Simulation summary

Calculations on a-GeTeSe (atomic ratio Ge:Te:Se = 8:20:72) with r2SCAN+rVV10 (remark: a learned potential made the glass) yield a vibrational entropy at 300 K of 5.41 k_B per atom and a zero-point energy of 23.3 meV/atom. With r2SCAN meta-GGA, we obtain for BaSc(BO3)2 (R-3) an energy above hull of 78 meV/atom, a cohesive energy of 6.47 eV/atom, a states at Fermi level of 0.35 per eV per atom, an unenhanced Sommerfeld coefficient of 8.3 mJ/(mol K²) and a density of 3.80 g/cm³. With r2SCAN meta-GGA, we obtain for Ga2RuCa (Cmcm) an energy above hull of 72 meV/atom, a cohesive energy of 3.93 eV/atom, a states at Fermi level of 0.57 per eV per atom, an unenhanced Sommerfeld coefficient of 5.36 mJ/(mol K²) and a density of 6.10 g/cm³. With r2SCAN meta-GGA, we obtain for ordered Sr0.5Ca0.5F (R-3m) an isochoric heat capacity (50 K) of 12.0 J/(mol K), an isochoric heat capacity (100 K) of 29.2 J/(mol K), an isochoric heat capacity (200 K) of 42.6 J/(mol K), an isochoric heat capacity (298 K) of 46.4 J/(mol K), an isochoric heat capacity (600 K) of 49.0 J/(mol K) and an isochoric heat capacity (1000 K) of 49.6 J/(mol K). Calculations on Ni5Zn2Ge (I4/mmm) with r2SCAN, harmonic, at constant volume yield a harmonic heat capacity at 298 K by r2SCAN of 186.4 J/(mol K). Calculations on NiPtAl2 (P4/mmm) with PBEsol+DMFT yield an electronic heat capacity coefficient γ of 4.288 mJ/(mol K²). Calculations on Rb5CdF8 (I-4) with r2SCAN meta-GGA yield an energy above hull of 69 meV/atom, a cohesive energy of 3.42 eV/atom, a states at Fermi level of 0.74 per eV per atom, an unenhanced Sommerfeld coefficient of 24.2 mJ/(mol K²) and a density of 4.51 g/cm³. Calculations on GdLiCl4 (I41/a) with r2SCAN meta-GGA yield an isochoric heat capacity (50 K) of 43.8 J/(mol K), an isochoric heat capacity (100 K) of 91.2 J/(mol K), an isochoric heat capacity (200 K) of 128.4 J/(mol K), an isochoric heat capacity (298 K) of 139.2 J/(mol K), an isochoric heat capacity (600 K) of 147.0 J/(mol K) and an isochoric heat capacity (1000 K) of 148.8 J/(mol K). Calculations on the (100) NiPdP surface (P4/nmm) (film thickness 7.1 Å) with PBEsol+DMFT yield an electronic heat capacity coefficient γ of 4.056 mJ/(mol K²). With r2SCAN meta-GGA, we obtain for Mn2NiP (I-4) an energy above hull of 59 meV/atom, a cohesive energy of 4.09 eV/atom, a states at Fermi level of 0.39 per eV per atom, an unenhanced Sommerfeld coefficient of 3.68 mJ/(mol K²) and a density of 6.51 g/cm³. Calculations on Am2NpO6 (P-3m1) with r2SCAN meta-GGA yield an energy above hull of 10 meV/atom, a cohesive energy of 6.20 eV/atom, a states at Fermi level of 0.70 per eV per atom, an unenhanced Sommerfeld coefficient of 14.85 mJ/(mol K²), a density of 11.57 g/cm³ and a formation energy with spin-orbit coupling of -3.395 eV/atom. Calculations on Pt2CaSr2 (P4/mbm) with r2SCAN meta-GGA yield an energy above hull of 42 meV/atom, a cohesive energy of 4.21 eV/atom, a states at Fermi level of 0.20 per eV per atom, an unenhanced Sommerfeld coefficient of 2.30 mJ/(mol K²), a density of 7.34 g/cm³ and a formation energy with spin-orbit coupling of -0.749 eV/atom.